Computed values

Task: estimate the rev-vdW-DF2 result for PtHfSe₂Te₂ (C2/m).
Answer: unit cell volume 306.3 Å³, number of atoms in the cell 12 and volume per atom 25.53 Å³

Task: estimate the HSE result for RbLaPbF6 (P3).
Answer: unit cell volume 148.3 Å³ and number of formula units Z 1

Q: What does r2SCAN+rVV10 give for Fe2HfBr10 (C2/m)?
A: The unit cell volume (26 atoms) is 743.6 Å³.

Task: estimate the r²SCAN result for Au₆BBi₂ (Fm3̄m).
Answer: unit cell volume (36 atoms) 687.0 Å³

Q: What does GGA-PBE give for SnSrBaS₄ (Ama2)?
A: The unit cell volume is 827.4 Å³, the number of formula units Z is 4 and the volume per atom is 29.55 Å³.

Q: What does r²SCAN give for Mg₆GeN₂Se (Fm3̄m)?
A: The unit cell volume is 603.6 Å³ and the number of atoms in the cell is 40.

Task: estimate the MACE-MPA-0 (machine-learned potential) result for Nb₂Y₅LaO₁₄ (C2/m).
Answer: unit cell volume (44 atoms) 606.2 Å³ and volume per atom 13.78 Å³

Q: What does PET-OMat-S (machine-learned potential) give for LiVF3 (P63/mmc) (remark: not the ground state)?
A: The unit cell volume (10 atoms) is 171.7 Å³.

Task: estimate the r²SCAN result for PdYLiSi (F4̄3m).
Answer: unit cell volume (16 atoms) 266.1 Å³

Task: estimate the HSE result for Pt₃Rh₂Ir₂Fe₂ (Cm) (remark: not the ground state; doubtful).
Answer: unit cell volume (Z = 2) 254.6 Å³

Q: What does rigid-ion Morse (force field) give for Zn₅MgO₆ (R3)?
A: The unit cell volume (hexagonal axes, Z = 3) is 421.2 Å³.

Q: What does GGA-PBEsol give for beta-Si₃N₄?
A: The unit cell volume (14 atoms) is 146.5 Å³.

Task: estimate the GFN1-xTB (tight binding) result for In₆P₄SbAs (Cm).
Answer: unit cell volume 667.7 Å³ and number of formula units Z 2

Q: What does GGA-PBEsol give for TiW3 (P4/mmm)?
A: The unit cell volume (4 atoms) is 62.04 Å³ and the volume per atom is 15.51 Å³.

Q: What does Stillinger-Weber (force field) give for Hg₃CdS₂Se₂ (P3m1)?
A: The unit cell volume is 212.0 Å³ and the number of atoms in the cell is 8.

Q: What does GGA-PBEsol give for Mg₄Se₃Te (P3m1) (remark: doubtful)?
A: The unit cell volume is 222.4 Å³ and the number of atoms in the cell is 8.

Q: What does PET-OMat-S (machine-learned potential) give for InAgTi₂ (P4mm)?
A: The unit cell volume is 74.08 Å³, the number of formula units Z is 1 and the volume per atom is 18.52 Å³.

Task: estimate the GFN1-xTB (tight binding) result for SiC (P3m1).
Answer: unit cell volume (6 atoms) 70.81 Å³

Q: What does r²SCAN give for Al₂Au₅Ca₂ (P4/mmm)?
A: The unit cell volume (9 atoms) is 182.5 Å³ and the volume per atom is 20.28 Å³.

Task: estimate the GGA-PBEsol result for LaPtGe3 (P2/m).
Answer: unit cell volume 205.6 Å³ and number of formula units Z 2

Q: What does vdW-DF give for CuAu-ordered AlGaN₂?
A: The unit cell volume (4 atoms) is 46.17 Å³.

Q: What does DFT-LDA give for CsCl-type RhZr?
A: The unit cell volume is 33.62 Å³ and the number of formula units Z is 1.

Q: What does r²SCAN give for V₂CaO₆ (P3̄1m)?
A: The unit cell volume is 105.5 Å³ and the number of formula units Z is 1.

Task: estimate the GGA-PBEsol result for NbSn2 (Fddd).
Answer: unit cell volume 1052 Å³ and number of formula units Z 16

Q: What does r2SCAN+rVV10 give for Mn₂Ho₂O₇ (Fd3̄m)?
A: The unit cell volume (Z = 8) is 953.9 Å³.

Q: What does DFT-LDA give for Co₅Ir (P6̄2m)?
A: The unit cell volume is 64.04 Å³, the number of atoms in the cell is 6 and the volume per atom is 10.67 Å³.

Q: What does r²SCAN give for RhCuO3 (C2/m)?
A: The unit cell volume (Z = 4) is 218.5 Å³ and the volume per atom is 10.92 Å³.

Task: estimate the r²SCAN result for BiAgSr₂ (Fm3̄m).
Answer: unit cell volume 519.0 Å³, number of formula units Z 4 and volume per atom 32.44 Å³

Task: estimate the MACE-MPA-0 (machine-learned potential) result for TiHf₃C₂N₂ (P4mm).
Answer: unit cell volume 93.04 Å³ and number of formula units Z 1

Q: What does SCAN give for AgAl5 (Pmmm)?
A: The unit cell volume (Z = 1) is 96.99 Å³ and the volume per atom is 16.16 Å³.

Q: What does AM05 give for PbZnSSe (R3m)?
A: The unit cell volume (hexagonal axes, Z = 3) is 265.8 Å³.

Task: estimate the r2SCAN+rVV10 result for PbBr2 (P63mc).
Answer: unit cell volume (6 atoms) 210.7 Å³ and volume per atom 35.11 Å³